crystal & symmetry & theory & result \\
\hline
SnO2 & No. 137 & revPBE & cell volume (6 atoms) 72.86 Å³ \\
PdGaO2 & P63/mmc & DFT (r2SCAN) & cell volume 90.24 Å³; number of formula units Z 2; volume per atom 11.28 Å³ \\
Ba3Ta2O3S4 & No. 173 & hybrid DFT (HSE06) & cell volume (Z = 2) 559.6 Å³ \\
Re5Os2B4 & No. 166 & DFT (r2SCAN) & cell volume (hexagonal axes, Z = 3) 383.5 Å³ \\